First-principles data

When SnIr2O7 (#71) is calculated with r2SCAN+rVV10, the unit cell volume (40 atoms) is 484.0 Å³.

We ran r2SCAN+U on BeB2O4 (Cc) and found that its volume of the unit cell (Z = 8) is 398.7 Å³ and its volume per atom is 7.120 Å³.

We ran GGA-PBEsol on NiAuAl2 (#156) and found that its conventional cell volume (Z = 1) is 58.62 Å³.

We ran r2SCAN+U on ScCrF5 (#15) and found that its volume of the unit cell (28 atoms) is 413.8 Å³ and its volume per atom is 14.78 Å³.

We ran r2SCAN+rVV10 on ZrNb6In (#166) and found that its unit cell volume (hexagonal axes, Z = 3) is 449.0 Å³.

When BaCo2Ga2 (#139) is calculated with GGA-PBEsol, the unit cell volume (Z = 2) is 193.5 Å³ and the volume per atom is 19.35 Å³.

We ran r2SCAN+rVV10 on CsCu2TaS4 (#40) and found that its unit cell volume is 789.8 Å³, its number of formula units Z is 4 and its volume per atom is 24.68 Å³.

When TiTaFeCo (#216) is calculated with MACE-MPA-0 (machine-learned potential), the unit cell volume is 221.2 Å³ and the number of atoms in the cell is 16.

When RbSmGaH7 (#2) is calculated with r²SCAN, the conventional cell volume is 1186 Å³ and the number of formula units Z is 8.

When AsGaO2S (#99) is calculated with r2SCAN+D3(BJ), the volume of the conventional unit cell is 70.33 Å³ and the number of atoms in the cell is 5.

We ran MACE-MPA-0+D3(BJ) (machine-learned potential) on AgAlO2 (P3m1) and found that its unit cell volume is 43.91 Å³ and its number of formula units Z is 1.

We ran r²SCAN on chalcopyrite CuGaSe2 (#122) and found that its unit cell volume is 349.0 Å³, its number of formula units Z is 4 and its volume per atom is 21.81 Å³.

When HgSiS (#31) is calculated with SCAN+rVV10, the cell volume is 131.6 Å³, the number of formula units Z is 2 and the volume per atom is 21.93 Å³.

When SrSnPb2 (#123) is calculated with GGA-PBEsol, the cell volume is 117.1 Å³ and the number of formula units Z is 1.

We ran SevenNet-0+D3(BJ) (machine-learned potential) on AsF5 (#87) and found that its cell volume (12 atoms) is 167.0 Å³ and its volume per atom is 13.91 Å³.

When Ca2AuAs (#225) is calculated with GGA-PBE, the unit cell volume is 386.3 Å³ and the number of atoms in the cell is 16.

When CoCu2Al (#160) is calculated with PET-OMat-S (machine-learned potential), the cell volume (hexagonal axes, 12 atoms) is 147.0 Å³.

We ran r²SCAN on NaZnP (#129) and found that its unit cell volume (Z = 2) is 111.0 Å³.

When InSn2SbO8 (#15) is calculated with r²SCAN, the volume of the conventional unit cell is 572.2 Å³ and the number of atoms in the cell is 48.

We ran GGA-PBE on Sc2In3AlN6 (P2/m) and found that its unit cell volume (12 atoms) is 141.8 Å³ and its volume per atom is 11.82 Å³.

We ran GGA-PBE on Sr4As2O (#139) and found that its unit cell volume (Z = 2) is 390.3 Å³.

When MgGeSe2 (P-3m1) is calculated with r²SCAN, the volume of the unit cell is 87.60 Å³, the number of formula units Z is 1 and the volume per atom is 21.90 Å³.

When TaMoC2 (#44) is calculated with GGA-PBE, the unit cell volume is 87.38 Å³, the number of atoms in the cell is 8 and the volume per atom is 10.92 Å³.

We ran GGA-PBEsol on orthorhombic ZnGeN2 and found that its unit-cell volume is 181.2 Å³ and its number of atoms in the cell is 16.

When PdIn2 (P4/mmm) is calculated with LAK, the unit-cell volume is 69.61 Å³ and the number of atoms in the cell is 3.

We ran GGA-PBEsol on Ti2MoNi (#123) and found that its unit cell volume is 56.97 Å³ and its number of formula units Z is 1.

When Ba3AgCdS3F3 (#59) is calculated with r²SCAN, the unit cell volume (Z = 2) is 495.4 Å³ and the volume per atom is 22.52 Å³.

We ran r²SCAN on BaCuAg (#187) and found that its unit cell volume is 81.87 Å³ and its number of formula units Z is 1.

We ran r2SCAN+D3(BJ) on CuC2NH2Br (#2) and found that its unit-cell volume (Z = 2) is 185.9 Å³ and its volume per atom is 13.28 Å³.

We ran MACE-MPA-0 (machine-learned potential) on Sn3HfO8 (Pmmm) and found that its volume of the conventional unit cell (Z = 1) is 151.4 Å³.

We ran r²SCAN on Y6O8(O2) (P21/c) and found that its cell volume V is 425.6 Å³ and its number of atoms in the cell is 32.

We ran r²SCAN on GaO (#139) and found that its volume of the conventional unit cell (Z = 4) is 109.1 Å³ and its volume per atom is 13.64 Å³.